First-principles data

rVV10 gives CN6O (Pnma) (at 8 GPa) (remark: without LO-TO splitting) a top optical phonon of 2216 cm-1.
PET-OMat-S+D3(BJ) (machine-learned potential) predicts that InSb3S6 (#36) (remark: without LO-TO splitting) has a top optical phonon of 337 cm-1.
PBEsol predicts that InAl2P2As (#119) (remark: without LO-TO splitting) has a top optical phonon of 419 cm-1.
PBEsol predicts that YRuPO (#129) (remark: without LO-TO splitting) has a top optical phonon of 496 cm-1.
r2SCAN gives MnP-type PtSi (remark: has imaginary modes; without LO-TO splitting) a top optical phonon of 411 cm-1.
r2SCAN+rVV10 predicts that C4H4CoN2O6V2 (#15) (remark: without LO-TO splitting) has a top optical phonon of 3213 cm-1.
r2SCAN gives Cd3S2Se (#115) (remark: without LO-TO splitting) a top optical phonon of 283 cm-1.
r2SCAN+U predicts that Pb2Mn2CrO9 (P-1) (remark: without LO-TO splitting) has a top optical phonon of 953 cm-1.